Computed values

ClO4Sb2Y (P4/mmm) by LAK → volume of the unit cell (Z = 1) 129.7 Å³, volume per atom 16.21 Å³
ReV5W2 (P4/mmm) by r²SCAN → volume of the unit cell 111.6 Å³, number of atoms in the cell 8
C4Fe2NaY (Amm2) by r²SCAN → volume of the unit cell 202.2 Å³, number of formula units Z 2
C9H9NO2 (P-1) by r2SCAN+D3(BJ) → volume of the unit cell 367.8 Å³, number of formula units Z 2, volume per atom 8.757 Å³
Br4Na2Zn (Pnma) by r2SCAN+rVV10 → volume of the unit cell (Z = 4) 802.8 Å³
Fe3HfP2Ti (R3m) by MACE-MPA-0 (machine-learned potential) → volume of the unit cell (hexagonal axes) 264.4 Å³, number of atoms in the cell 21
enargite-type Cu3PSe4 by PBEsol → volume of the unit cell 320.2 Å³, number of atoms in the cell 16, volume per atom 20.01 Å³
Cs2TeCl4Br2 (I4/mmm) by PBEsol → volume of the unit cell (Z = 2) 595.2 Å³, volume per atom 33.07 Å³
CaYTi2O6 (Imm2) by r²SCAN → volume of the unit cell (Z = 2) 227.4 Å³
Mg3S2Se2Te2Zn3 (C2) by r2SCAN+SOC → volume of the unit cell (Z = 2) 606.3 Å³, volume per atom 25.26 Å³
CrCu5 (P4/mmm) by PBEsol (remark: not the ground state; doubtful) → volume of the unit cell 67.59 Å³, number of atoms in the cell 6
CaI6Pb2 (C2/m) by LDA → volume of the unit cell (Z = 2) 699.2 Å³